Computed values

Au4Mg3Mn (I4/mmm) was studied in DFT (r2SCAN), where its unit-cell volume equals 274.7 Å³ and its number of atoms in the cell equals 16. Within DFT (r2SCAN), ThSiSe (I4/mmm) is found to have a unit-cell volume of 284.1 Å³, a number of atoms in the cell of 12 and a volume per atom of 23.68 Å³. ScNbRuFe (F-43m) was studied in AM05, where its conventional cell volume (Z = 4) equals 236.1 Å³. Within PET-OMAD-S (machine-learned potential), GeSi5 (Imm2) is found to have a conventional cell volume (Z = 2) of 244.9 Å³. Within vdW-DF-cx, CuRbSe3Zr (Cmcm) is found to have a unit cell volume (24 atoms) of 590.6 Å³ and a volume per atom of 24.61 Å³. Within r2SCAN+rVV10, PbGeTeSe (Cm) is found to have a volume of the conventional unit cell of 225.4 Å³ and a number of formula units Z of 2. Ba2BrClN6 (Pm) was studied in DFT (PBEsol), where its cell volume V equals 193.4 Å³, its number of formula units Z equals 1 and its volume per atom equals 19.34 Å³. Within DFT (r2SCAN), rock-salt germanium monosulfide (Fm-3m) is found to have a unit cell volume of 157.0 Å³ and a number of atoms in the cell of 8. Ti2MnSb3 (P63/mmc) was studied in DFT (r2SCAN), where its unit cell volume (12 atoms) equals 263.3 Å³ and its volume per atom equals 21.94 Å³. Within TPSS, Na2ZrAs2 (P-3m1) is found to have a volume of the unit cell of 117.5 Å³ and a number of formula units Z of 1. Nb5TaW4 (P4/mmm) was studied in SevenNet-l3i5 (machine-learned potential), where its cell volume V equals 173.0 Å³ and its number of formula units Z equals 1. rock-salt TiC (Fm-3m) was studied in DFT (PBEsol), where its cell volume V equals 79.21 Å³, its number of atoms in the cell equals 8 and its volume per atom equals 9.902 Å³. Ge9Si5 (R3m) was studied in DFT (r2SCAN), where its unit cell volume (hexagonal axes, Z = 3) equals 913.1 Å³ and its volume per atom equals 21.74 Å³. Within DFT (r2SCAN), Al2BaC2 (I4/mmm) is found to have a unit-cell volume of 155.8 Å³ and a number of atoms in the cell of 10. Ni2V2O7 (P21/c) was studied in r2SCAN+U, where its unit cell volume (44 atoms) equals 499.8 Å³ and its volume per atom equals 11.36 Å³. Ge2MoTaZr2 (Pmc2_1) was studied in PET-OMat-S (machine-learned potential), where its volume of the unit cell (Z = 2) equals 217.6 Å³ and its volume per atom equals 18.13 Å³. Within rigid-ion Morse (force field), BaSr2CaO4 (P4/mmm) is found to have a conventional cell volume (8 atoms) of 138.0 Å³. Pd6SSn2 (P-62m) was studied in DFT (r2SCAN), where its unit-cell volume equals 146.3 Å³ and its number of formula units Z equals 1. O4Pd2Si (Fd-3m) was studied in PET-OMat-S (machine-learned potential), where its unit cell volume equals 644.4 Å³ and its number of formula units Z equals 8. Within DFT (r2SCAN), zinc germanium nitride (Pca2_1) is found to have a volume of the unit cell (Z = 8) of 362.6 Å³ and a volume per atom of 11.33 Å³. CuTiZr (I4mm) was studied in DFT (PBEsol), where its unit cell volume (6 atoms) equals 100.4 Å³. AsBr2KSn2 (P-6m2) was studied in DFT (PBE), where its unit cell volume (Z = 1) equals 195.0 Å³. Ge2Re4Tb (Cmmm) was studied in DFT (r2SCAN), where its cell volume (Z = 2) equals 242.2 Å³. Within DFT (r2SCAN), Mg4S7Sn3 (Imm2) is found to have a cell volume of 587.5 Å³ and a number of formula units Z of 2.